First-principles data

We ran r2SCAN+rVV10 on the (110) surface plane of chalcopyrite MgGeSb$_{2}$ (terminated by Sb over MgGe, from the bulk band edges) and found that its surface ionization energy is 4.81 eV.

We ran r2SCAN meta-GGA on SrGeOS (space group Pbcm) and found that its nearest neighbours (Ge–O) is 1.91 Å, its nearest neighbours (Ge–S) is 2.37 Å and its nearest neighbours (Sr–O) is 2.61 Å.